Computed values

Within r2SCAN meta-GGA, Sc$_6$Ge$_2$As$_3$Te (C2/m, no. 12) is found to have a volume of the unit cell of 516.0 Å³ and a number of atoms in the cell of 24.

LaRh$_2$O$_6$ (P$\bar{3}$1m, no. 162) was studied in r2SCAN meta-GGA, where its volume of the unit cell equals 120.0 Å³ and its number of atoms in the cell equals 9.

Within HSE06 hybrid DFT, Ho$_3$ScO$_6$ (R$\bar{3}$, no. 148) is found to have a volume of the unit cell (hexagonal axes) of 829.8 Å³ and a number of atoms in the cell of 60.

Mo3Ag (Cmmm) was studied in GGA-PBEsol, where its volume of the unit cell equals 125.1 Å³ and its number of atoms in the cell equals 8.

Within GGA-PBE, molybdenum monophosphide (MoP) (P$\bar{6}$m2, no. 187) is found to have a volume of the unit cell (2 atoms) of 29.08 Å³ and a volume per atom of 14.54 Å³.

In$_3$GaPSb$_3$ (Amm2, no. 38) was studied in WC, where its volume of the unit cell equals 497.3 Å³ and its number of formula units Z equals 2.

ScPbIO$_6$ (P312, no. 149) was studied in r2SCAN meta-GGA, where its volume of the unit cell (Z = 1) equals 132.0 Å³ and its volume per atom equals 14.66 Å³.

monoclinic bismuth sesquioxide was studied in r2SCAN meta-GGA, where its volume of the unit cell equals 334.0 Å³ and its number of formula units Z equals 4.

In$_2$PSb (R3m, no. 160) was studied in PET-OMAD-S (machine-learned potential), where its volume of the unit cell (hexagonal axes) equals 357.1 Å³, its number of atoms in the cell equals 12 and its volume per atom equals 29.76 Å³.

Within r2SCAN meta-GGA, Zr$_4$Nb$_4$Ni (Cmc2$_1$, no. 36) is found to have a volume of the unit cell of 701.6 Å³ and a number of atoms in the cell of 36.

Within PET-OMat-S (machine-learned potential), Y$_2$Ni$_3$InGe$_4$ (P$\bar{4}$m2, no. 115) is found to have a volume of the unit cell of 174.5 Å³ and a number of atoms in the cell of 10.

Zn2Ga2O5 (Cmcm) was studied in r2SCAN meta-GGA, where its volume of the unit cell equals 838.1 Å³, its number of atoms in the cell equals 72 and its volume per atom equals 11.64 Å³.

Within r2SCAN meta-GGA, IrCu$_2$Ag (P4/nmm, no. 129) is found to have a volume of the unit cell (Z = 20) of 1088 Å³.

ScRhGa (Pnma, no. 62) was studied in GGA-PBEsol, where its volume of the unit cell (12 atoms) equals 199.2 Å³.

Ca$_2$PBr (R$\bar{3}$m, no. 166) was studied in r2SCAN meta-GGA, where its volume of the unit cell (hexagonal axes) equals 326.4 Å³, its number of atoms in the cell equals 12 and its volume per atom equals 27.20 Å³.

In$_5$P$_2$As$_3$ (R3m, no. 160) was studied in DFT-LDA, where its volume of the unit cell (hexagonal axes) equals 801.8 Å³ and its number of atoms in the cell equals 30.

Within GGA-PBE, MgPbB$_4$C$_4$ (P2/m, no. 10) is found to have a volume of the unit cell (Z = 1) of 111.5 Å³.

Sc4Al4O11 (P1) was studied in r2SCAN+rVV10, where its volume of the unit cell equals 183.7 Å³ and its number of formula units Z equals 1.

ZnHg3S3Se (R3m) was studied in PET-OMAD-S (machine-learned potential), where its volume of the unit cell (hexagonal axes) equals 587.9 Å³, its number of atoms in the cell equals 24 and its volume per atom equals 24.50 Å³.

Within optB86b-vdW, moissanite-6H (carborundum) is found to have a volume of the unit cell of 125.5 Å³, a number of formula units Z of 6 and a volume per atom of 10.46 Å³.

Within r2SCAN meta-GGA, Tm$_5$Ir$_3$ (P4/ncc, no. 130) is found to have a volume of the unit cell (Z = 4) of 711.0 Å³.

Ni$_2$GaAl (P4/mmm, no. 123) was studied in revTPSS, where its volume of the unit cell equals 46.87 Å³, its number of atoms in the cell equals 4 and its volume per atom equals 11.72 Å³.

Within MACE-MPA-0+D3(BJ) (machine-learned potential), ScSbSe$_2$Te (R3m, no. 160) is found to have a volume of the unit cell (hexagonal axes) of 394.6 Å³ and a number of atoms in the cell of 15.

NaAgTe (F$\bar{4}$3m, no. 216) was studied in GGA-PBEsol, where its volume of the unit cell equals 314.7 Å³ and its number of formula units Z equals 4.

Sm$_3$Rh$_2$Ge$_3$ (Cmcm, no. 63) was studied in r2SCAN meta-GGA, where its volume of the unit cell equals 672.3 Å³ and its number of formula units Z equals 4.

Within optB88-vdW, silver metaantimonate (AgSbO$_3$) (Fd$\bar{3}$m, no. 227) is found to have a volume of the unit cell of 1122 Å³ and a number of atoms in the cell of 80.

Within GGA-PBEsol, WSiO$_4$ (I4$_1$md, no. 109) is found to have a volume of the unit cell of 225.4 Å³ and a number of atoms in the cell of 24.

Nb$_{11}$Ru (Immm, no. 71) was studied in PET-OMAD-S (machine-learned potential), where its volume of the unit cell equals 411.3 Å³ and its number of atoms in the cell equals 24.

La2CoSnO6 (P21/c) was studied in r2SCAN+U, where its volume of the unit cell equals 262.8 Å³ and its number of formula units Z equals 2.

Within SevenNet-l3i5 (machine-learned potential), Ru$_2$CoNi (Pmmm, no. 47) is found to have a volume of the unit cell (4 atoms) of 49.14 Å³.

AgCu2SbS4 (I-42m) was studied in GGA-PBEsol, where its volume of the unit cell equals 324.6 Å³, its number of atoms in the cell equals 16 and its volume per atom equals 20.29 Å³.

Ti$_2$CO (P4/mmm, no. 123) was studied in GGA-PBEsol, where its volume of the unit cell equals 38.59 Å³ and its number of formula units Z equals 1.